{"compound": "Heusler Ru2MnGa", "method": "LAK", "spin moment per Mn atom [Bohr magnetons]": 3.40}